With LDA, we obtain for AuAg$_{5}$ in Pmmm, No. 47 a unit cell volume (Z = 1) of 97.40 Å³.
Calculations on In$_{4}$N$_{3}$P in Cc, No. 9 with GFN1-xTB (tight binding) yield a conventional cell volume of 627.2 Å³ and a number of atoms in the cell of 32.
Calculations on La$_{2}$IBr$_{2}$ in C2/m, No. 12 with r²SCAN+rVV10 yield a volume of the unit cell (Z = 4) of 663.2 Å³.
With LDA, we obtain for MoN$_{2}$ in P$\bar{6}$m2, No. 187 a unit cell volume of 27.48 Å³ and a number of formula units Z of 1.
Calculations on In$_{3}$ErTb$_{2}$Te$_{6}$ in C2/m, No. 12 with r²SCAN+rVV10 yield a volume of the unit cell of 793.4 Å³ and a number of atoms in the cell of 24.
With r2SCAN, we obtain for NaBGeO$_{4}$ in I$\bar{4}$, No. 82 a volume of the unit cell of 159.8 Å³, a number of formula units Z of 2 and a volume per atom of 11.41 Å³.
With AM05, we obtain for tetragonal LaC2 in I4/mmm a cell volume (6 atoms) of 99.12 Å³.
With PBEsol, we obtain for AlAgTa in Imma, No. 74 a volume of the unit cell (Z = 4) of 192.3 Å³ and a volume per atom of 16.02 Å³.
Calculations on NbHfCN in P2/m, No. 10 with SevenNet-l3i5 (machine-learned potential) yield a volume of the unit cell (8 atoms) of 92.83 Å³.
Calculations on Au$_{2}$S in Pn$\bar{3}$m, No. 224 with PBEsol yield a unit-cell volume of 144.1 Å³ and a number of atoms in the cell of 6.
With r²SCAN+rVV10, we obtain for C$_{9}$H$_{10}$ClF$_{2}$NPd in P$\bar{1}$, No. 2 a unit cell volume (Z = 2) of 475.2 Å³.
Calculations on ordered Sr$_{0.5}$Ca$_{0.5}$Al$_{0.5}$Ga$_{0.5}$ in F$\bar{4}$3m, No. 216 with r2SCAN yield a unit-cell volume (16 atoms) of 440.5 Å³.
With r2SCAN, we obtain for RuFe$_{4}$Si$_{5}$ in P4/mmm, No. 123 a cell volume V of 106.3 Å³, a number of atoms in the cell of 10 and a volume per atom of 10.63 Å³.
With r²SCAN+U, we obtain for spinel Co$_{2}$MgO$_{4}$ a unit cell volume (Z = 8) of 529.2 Å³ and a volume per atom of 9.450 Å³.
Calculations on In$_{2}$HgTe$_{3}$Se in Cm, No. 8 with HSE12 yield a cell volume V (14 atoms) of 481.5 Å³.
With PBEsol, we obtain for BiSb$_{3}$Se$_{2}$Te$_{4}$ in Imm2, No. 44 a unit cell volume of 584.7 Å³ and a number of formula units Z of 2.
With optB88-vdW, we obtain for Sc$_{5}$InN$_{5}$Sb in P3m1, No. 156 a cell volume (12 atoms) of 202.6 Å³.
Calculations on SnBaSb$_{2}$O$_{8}$ in C2/m, No. 12 with PBEsol yield a unit cell volume of 392.0 Å³ and a number of atoms in the cell of 24.
Calculations on MgZnO2 in Cm with PET-OMat-S (machine-learned potential) yield a unit cell volume of 295.5 Å³ and a number of formula units Z of 6.
With HSE06, we obtain for hcp La in P6$_{3}$/mmc, No. 194 a unit cell volume (2 atoms) of 78.77 Å³.
Calculations on Ga$_{3}$AuCa in I4mm, No. 107 with r2SCAN yield a cell volume (Z = 2) of 197.7 Å³.
With PBE, we obtain for Zr$_{2}$SiN$_{4}$ in Cc, No. 9 a conventional cell volume (28 atoms) of 339.6 Å³ and a volume per atom of 12.13 Å³.
With r2SCAN, we obtain for Ti$_{6}$MgCa$_{5}$O$_{18}$ in P3, No. 143 a unit-cell volume (Z = 1) of 353.1 Å³.
With rev-vdW-DF2, we obtain for PtGeSe in Pca2$_{1}$, No. 29 a cell volume of 225.4 Å³ and a number of atoms in the cell of 12.
Calculations on Al$_{2}$GaN$_{2}$As in P3m1, No. 156 with PET-OMat-S (machine-learned potential) yield a volume of the conventional unit cell (6 atoms) of 87.09 Å³.
With EAM (force field), we obtain for ordered NiZr$_{0.5}$Ti$_{0.5}$ in C2/m, No. 12 (remark: doubtful: it relaxed to a cell whose proportions differ from the given one's by over 8%) a volume of the unit cell of 240.0 Å³, a number of atoms in the cell of 16 and a volume per atom of 15.00 Å³.
Calculations on Al$_{2}$Ga$_{4}$P$_{3}$As$_{3}$ in P$\bar{4}$m2, No. 115 with r2SCAN yield a unit-cell volume of 258.5 Å³ and a number of formula units Z of 1.
With vdW-DF-C09, we obtain for ordered BiSbSe$_{1.5}$Te$_{1.5}$ in Cm, No. 8 a unit cell volume of 610.8 Å³, a number of atoms in the cell of 20 and a volume per atom of 30.54 Å³.
With LDA, we obtain for Hg$_{3}$SiTe in Pmmm, No. 47 a volume of the unit cell of 119.9 Å³ and a number of atoms in the cell of 5.
Calculations on GaPr$_{3}$Ge$_{3}$ in Imm2, No. 44 with r2SCAN yield a cell volume V (14 atoms) of 343.6 Å³.
Calculations on CoCr$_{4}$Ti$_{9}$ in P6$_{3}$/mmc, No. 194 with r2SCAN yield a unit cell volume of 438.8 Å³, a number of atoms in the cell of 28 and a volume per atom of 15.67 Å³.
Calculations on HfZr2N in R-3m with PBEsol yield a unit-cell volume (hexagonal axes) of 208.1 Å³ and a number of formula units Z of 3.